Simulation summary

| formula | symmetry | theory | result |
|---|---|---|---|
| intermetallic Zr₆Ga₂Al | P6̄2m, #189 | PBEsol | conventional cell volume 182.2 Å³; number of atoms in the cell 9 |
| intermetallic Zr₂TiGa | P4/mmm, #123 | r2SCAN | conventional cell volume (4 atoms) 78.24 Å³; volume per atom 19.56 Å³ |
| GeBiSbTe4 | R3m | rev-vdW-DF2 | conventional cell volume (hexagonal axes) 667.2 Å³; number of atoms in the cell 21 |
| intermetallic Rh₄Ni₂AlIn₅ | I4/mmm, #139 | PBEsol | conventional cell volume 367.6 Å³; number of formula units Z 2 |
| Zn₃SeS₂ | Cc, #9 | r2SCAN | conventional cell volume 493.7 Å³; number of formula units Z 4; volume per atom 20.57 Å³ |
| strontium copper palladium oxide (Sr₇Cu₈PdO₁₆) | C2/m, #12 | r2SCAN+U | conventional cell volume 830.1 Å³; number of atoms in the cell 64 |
| rock-salt CdSe | - | r2SCAN | conventional cell volume (Z = 4) 183.2 Å³ |
| TaZnAl2 | P4/mmm | MS1 | conventional cell volume 61.03 Å³; number of atoms in the cell 4 |